Computed values

K2MgNi3O8 in C2/m by r2SCAN+rVV10 => unit-cell volume 347.5 Å³, number of atoms in the cell 28
Fe6Co4NiPd in I4/mmm by PET-OMat-S (machine-learned potential) => unit-cell volume 285.2 Å³, number of atoms in the cell 24
Ti-In compound Ti$_{3}$In in I4/mmm by HSE06 => unit-cell volume (Z = 2) 143.1 Å³
Sc-Mg-Pd compound Sc$_{3}$MgPd$_{12}$ in P4/mmm by r²SCAN => unit-cell volume 249.1 Å³, number of atoms in the cell 16
potassium tantalum oxide KTaO$_{2}$ in R3m by PBEsol => unit-cell volume (hexagonal axes, 12 atoms) 149.8 Å³, volume per atom 12.48 Å³
Zn-Bi compound ZnBi$_{2}$ in P$\bar{3}$m1 by r²SCAN => unit-cell volume 82.61 Å³, number of atoms in the cell 3
vanadium molybdenum germanide VMoGe$_{4}$ in C2/m by HSE06 => unit-cell volume (Z = 2) 174.7 Å³, volume per atom 14.56 Å³
Al$_{3}$As$_{2}$Sb in Imm2 by PBEsol => unit-cell volume (Z = 2) 298.8 Å³